With r2SCAN, we obtain for Ag2TeO3 (space group P2_1/c) a modulus of elasticity in shear of 8.4 GPa, an E-modulus of 23.5 GPa, a Poisson's ratio of 0.40, a mass density of 7.09 g cm⁻³, a bulk modulus B of 36.5 GPa and an A_U of 1.3.
With HSE06, we obtain for Sn on La's site in La3CuSnSe7 (space group P63) (remark: further charges may be stable) an E(+/−) - E_VBM of 0.31 eV and an E_CBM - E(+/−) of 1.87 eV.
With r2SCAN+rVV10, we obtain for cubic SrZrO3 (100) covered by CrN (100) a W_sep of 2.67 J m⁻², a closest atomic contact across the interface of 2.08 Å and an interface dipole of 1.46 eV.
Calculations on ScPdGe (space group P-62m) with r2SCAN yield an interband part of Im ε(ω) at a photon energy of 3 eV of 12 and an interband part of Im ε(ω) at a photon energy of 5 eV of 8.5.
With r2SCAN, we obtain for HfTiB3 (space group Cmcm) a CIELAB lightness L* of 77, a CIELAB a* (+ red, − green) of 0.00, a CIELAB b* of 1 and a chroma C* of 1.
With CHGNet 0.3.0+D3(BJ) (machine-learned potential), we obtain for Sn2PtS3Se3 (space group P3m1) (at 4.5 GPa) a volume of 20.1 Å³ per atom.
Calculations on YbPO4(1 0 1) (space group I4_1/amd) (Yb termination above 2 O) with r2SCAN yield a surface energy σ of 1.26 J m⁻².
Calculations on Nd7MnBr12 (space group R-3) with r2SCAN+rVV10 yield an average Bader charge of Nd of 1.59 e, an average Bader charge of Mn of -2.24 e and an average Bader charge of Br of -0.74 e.
With r2SCAN, we obtain for CaAu3 (space group P6_3/mmc) an unscreened free-carrier plasma energy ħω_p of 6.04 eV, a minimum Drude plasma frequency over polarization directions of 5.98 eV, a quasi-static Q_LSPR (−ε_1/ε_2) at 633 nm of 1.4, a solar absorptance at zero transmittance of 26 %, a visible light transmittance of a 10 nm film of 43 % and a spectral width of the indefinite-permittivity range of 0.00 eV.
With r2SCAN+SOC, we obtain for BrCl (space group Cmcm) a ratio of electrical conductivity to relaxation time at 900 K without doping of 8.3e-05 ×10¹⁸ per Ω m s.
Calculations on Ti2HgCdB3(0001) (space group P-3m1) with r2SCAN (remark: on (0001), next to Hg) yield a dissociative adsorption barrier of gas-phase H2 (r2SCAN) of 1.54 eV, a r²SCAN transition state energy for dissociative chemisorption of H2 of 1.54 eV and an E_ads(dissociated H2, adjacent fragments, r2SCAN) of 1.30 eV.
Calculations on V3CrFe2 (space group Cmmm) with r2SCAN yield a volume of 12.8 Å³ per atom.